DFT results

Compound, Symmetry, Functional, Result
SrCdSbBr, P-3m1, HSE06+D3, unit cell volume 250.6 Å³; number of formula units Z 2
Lu2Ge2O7, #12, MACE-MPA-0 (machine-learned potential), unit cell volume (22 atoms) 301.7 Å³
La3Mg3Ni2Zn intermetallic, #189, r2SCAN meta-GGA, conventional cell volume 208.0 Å³; number of formula units Z 1
Na2Sr5Ca4Sn3O4, Cmmm, r2SCAN+rVV10, cell volume 855.4 Å³; number of formula units Z 2
NbFe3 intermetallic, #225, r2SCAN meta-GGA, cell volume 209.1 Å³; number of formula units Z 4
GaAl2P2As, #44, revPBE, unit cell volume 266.9 Å³; number of atoms in the cell 12
ζ-Fe2N-type W2C, -, DFT (PBE), unit cell volume (12 atoms) 151.6 Å³
CuAl3 intermetallic, #139, EAM (force field), unit cell volume (8 atoms) 124.7 Å³
bismuth copper oxide (Bi2CuO4), #130, r2SCAN+U, unit-cell volume (28 atoms) 422.8 Å³
indium gallium arsenide (In5GaAs6), #157, PET-MAD-S 1.6 (machine-learned potential), unit cell volume 329.1 Å³; number of atoms in the cell 12
Bi2NiHfO6, P21/c, HSE06+D3, unit cell volume 250.0 Å³; number of atoms in the cell 20
zinc aluminum sulfide (Zn2Al2S5), #4, r2SCAN+rVV10, unit cell volume 367.2 Å³; number of atoms in the cell 18
In3AlGa2P6, P31m, PET-OMat-S (machine-learned potential), cell volume V (Z = 1) 283.1 Å³
GeO2, #74, HSE06 hybrid DFT, volume of the conventional unit cell (12 atoms) 177.8 Å³
FeNi2B, Pnma, DFT (PBEsol), unit cell volume (16 atoms) 148.6 Å³
calcium yttrium selenide (Ca2YSe3), #164, MACE-MPA-0 (machine-learned potential), unit cell volume (6 atoms) 152.6 Å³; volume per atom 25.44 Å³
magnesium indium chloride (MgIn2Cl4), #12, r2SCAN meta-GGA, unit cell volume 386.3 Å³; number of formula units Z 2; volume per atom 27.60 Å³
SnGeS2, Pm, optB86b-vdW, cell volume 89.12 Å³; number of atoms in the cell 4
rock-salt InN, #225, PW91, unit-cell volume 104.4 Å³; number of atoms in the cell 8; volume per atom 13.05 Å³
B3 AlP, -, PBEsol+D3(BJ), cell volume V (8 atoms) 160.4 Å³
V6Ge2P, P-62m, r2SCAN meta-GGA, volume of the unit cell (9 atoms) 123.0 Å³
alpha-Sm, -, r2SCAN meta-GGA, "unit cell volume (hexagonal axes, 9 atoms) 310.6 Å³; volume per atom 34.51 Å³"
Zr4C2TeSe, #187, HSE06 hybrid DFT, volume of the conventional unit cell 136.5 Å³; number of formula units Z 1
MnAu2, I4/mmm, r2SCAN meta-GGA, unit cell volume (6 atoms) 100.6 Å³